We ran PBE on TlGaF4 (space group I4/mcm, tetragonal) and found that its unit cell volume is 378.2 Å³, its number of formula units Z is 4 and its volume per atom is 15.76 Å³.
We ran r2SCAN on Ag2P7 (space group C2/m) and found that its unit cell volume (Z = 8) is 1469 Å³.
We ran PET-OMat-S+D3(BJ) (machine-learned potential) on CdSbS2Cl (space group Pnma, orthorhombic) and found that its conventional cell volume is 460.6 Å³, its number of formula units Z is 4 and its volume per atom is 23.03 Å³.
We ran r2SCAN on Si3Ge5 (space group R3m) and found that its unit cell volume (hexagonal axes, 24 atoms) is 521.6 Å³ and its volume per atom is 21.73 Å³.
When Nb3Ru5Ir4 (space group Pmmm, orthorhombic) is calculated with r²SCAN+rVV10, the volume of the conventional unit cell (Z = 1) is 174.3 Å³.
When rock-salt LuH is calculated with r2SCAN, the unit cell volume is 107.9 Å³ and the number of atoms in the cell is 8.
When Si3Sb4 (space group P63/m) is calculated with PBEsol, the cell volume is 440.1 Å³, the number of atoms in the cell is 14 and the volume per atom is 31.43 Å³.
We ran PBE on YAgTi2O6 (space group I-42m) and found that its volume of the unit cell (20 atoms) is 229.1 Å³.
We ran PBEsol on La4PdPtSi6 (space group C2, monoclinic) and found that its unit cell volume (24 atoms) is 507.6 Å³.
We ran PBEsol on K2SCl6 (space group Fm-3m, cubic) and found that its conventional cell volume is 897.2 Å³ and its number of formula units Z is 4.
We ran r²SCAN+rVV10 on romarchite (SnO) and found that its unit-cell volume (4 atoms) is 68.72 Å³ and its volume per atom is 17.18 Å³.
We ran PET-OMat-S (machine-learned potential) on CoSi2 (space group I4/mmm, tetragonal) and found that its unit-cell volume is 72.47 Å³ and its number of formula units Z is 2.
When Mg2Ni10As3P (space group C2, monoclinic) is calculated with r2SCAN, the unit cell volume is 412.6 Å³, the number of formula units Z is 2 and the volume per atom is 12.89 Å³.
We ran PBE on TaCo12Ga3 (space group P4/mmm, tetragonal) and found that its unit cell volume is 187.2 Å³ and its number of formula units Z is 1.
When Co3Ni2Ag (space group P-3m1) is calculated with rev-vdW-DF2, the unit cell volume is 70.72 Å³ and the number of formula units Z is 1.
When hexagonal MgB2 is calculated with r²SCAN+rVV10, the volume of the conventional unit cell (Z = 1) is 28.56 Å³ and the volume per atom is 9.520 Å³.
We ran vdW-DF3-opt1 on CaAg3Ge (space group P4mm, tetragonal) and found that its unit cell volume (Z = 1) is 102.6 Å³ and its volume per atom is 20.51 Å³.
When LiK2BiCl6 (space group R3, rhombohedral) is calculated with rMS-RPBEl, the conventional cell volume (hexagonal axes) is 935.4 Å³ and the number of formula units Z is 3.
When β-cristobalite SiO2 (space group Fd-3m, cubic) is calculated with r2SCAN, the unit-cell volume (24 atoms) is 405.7 Å³.
We ran PBEsol on Sr3VAsO8 (space group R3m, rhombohedral) and found that its conventional cell volume (hexagonal axes) is 537.3 Å³, its number of formula units Z is 3 and its volume per atom is 13.78 Å³.
We ran PBEsol on LiIr (space group P-6m2) and found that its unit cell volume (2 atoms) is 26.31 Å³.
When ScAlO3 (space group R-3) is calculated with r2SCAN, the unit-cell volume (hexagonal axes, 30 atoms) is 300.9 Å³.
We ran HSE06 on Al4Se3STe2 (space group Cm, monoclinic) and found that its conventional cell volume is 561.5 Å³, its number of formula units Z is 2 and its volume per atom is 28.07 Å³.
When LaSbSe (space group P4/nmm, tetragonal) is calculated with r²SCAN+rVV10, the cell volume is 167.2 Å³ and the number of formula units Z is 2.